[r2SCAN] tetragonal HfPtAu (space group P4/mmm, tetragonal): energy above hull = 44 meV/atom, cohesive energy = 6.09 eV/atom, states at Fermi level = 0.34 per eV per atom, unenhanced Sommerfeld coefficient = 2.37 mJ/(mol K²), density = 17.88 g/cm³, formation energy with spin-orbit coupling = -0.937 eV/atom
[r2SCAN] PdPt6Al (space group P4/mmm): energy above hull = 7 meV/atom, cohesive energy = 5.60 eV/atom, states at Fermi level = 0.89 per eV per atom, unenhanced Sommerfeld coefficient = 16.72 mJ/(mol K²), density = 18.11 g/cm³, formation energy with spin-orbit coupling = -0.363 eV/atom
[r2SCAN] monoclinic CsSr(CO₃)₂ (space group C2/c, monoclinic): energy above hull = 70 meV/atom, cohesive energy = 5.43 eV/atom, states at Fermi level = 0.45 per eV per atom, unenhanced Sommerfeld coefficient = 10.7 mJ/(mol K²), density = 3.37 g/cm³
[r2SCAN] monoclinic Ca₃Mg₇Cu₄ (space group C2/m, monoclinic): energy above hull = 57 meV/atom, cohesive energy = 2.49 eV/atom, states at Fermi level = 0.48 per eV per atom, unenhanced Sommerfeld coefficient = 15.7 mJ/(mol K²), density = 2.95 g/cm³
[r2SCAN] Hf2TiNi2Pd2As4 (space group Pm): energy above hull = 13 meV/atom, cohesive energy = 5.02 eV/atom, states at Fermi level = 0.12 per eV per atom, unenhanced Sommerfeld coefficient = 3.0 mJ/(mol K²), density = 9.56 g/cm³, formation energy with spin-orbit coupling = -0.796 eV/atom
[r2SCAN] tetragonal YAl₁₁ (space group I4₁/amd, tetragonal): energy above hull = 97 meV/atom, cohesive energy = 3.69 eV/atom, states at Fermi level = 0.41 per eV per atom, unenhanced Sommerfeld coefficient = 11.8 mJ/(mol K²), density = 3.02 g/cm³
[r2SCAN] orthorhombic Ba₂Au₃In₅ (space group Ibam, orthorhombic): energy above hull = 12 meV/atom, cohesive energy = 3.26 eV/atom, states at Fermi level = 0.50 per eV per atom, unenhanced Sommerfeld coefficient = 11.8 mJ/(mol K²), density = 8.83 g/cm³, formation energy with spin-orbit coupling = -0.634 eV/atom
[r2SCAN+U] monoclinic V₅(PO₄)₂(P₂O₇)₂ (space group P2₁/c, monoclinic): energy above hull = 31 meV/atom, states at Fermi level = 0.26 per eV per atom, unenhanced Sommerfeld coefficient = 19.8 mJ/(mol K²), density = 3.13 g/cm³
[r2SCAN] hexagonal Nb₅Ga₃B (space group P6₃/mcm, hexagonal): energy above hull = 0.0 meV/atom, cohesive energy = 5.76 eV/atom, states at Fermi level = 0.31 per eV per atom, unenhanced Sommerfeld coefficient = 6.48 mJ/(mol K²), density = 8.12 g/cm³
[r2SCAN] monoclinic ScHf₅N₅ (space group C2/m, monoclinic): energy above hull = 32 meV/atom, cohesive energy = 7.25 eV/atom, states at Fermi level = 0.34 per eV per atom, unenhanced Sommerfeld coefficient = 8.8 mJ/(mol K²), density = 12.12 g/cm³, formation energy with spin-orbit coupling = -1.814 eV/atom
[r2SCAN+rVV10] trigonal SbSe₂ (space group P3̄m1, trigonal): energy above hull = 57 meV/atom, cohesive energy = 2.92 eV/atom, states at Fermi level = 0.52 per eV per atom, unenhanced Sommerfeld coefficient = 3.69 mJ/(mol K²), density = 5.83 g/cm³, formation energy with spin-orbit coupling = -0.177 eV/atom
[r2SCAN] tetragonal Ti₄SnSb (space group I4mm, tetragonal): energy above hull = 21 meV/atom, cohesive energy = 4.54 eV/atom, states at Fermi level = 0.53 per eV per atom, unenhanced Sommerfeld coefficient = 7.50 mJ/(mol K²), density = 6.28 g/cm³, formation energy with spin-orbit coupling = -0.445 eV/atom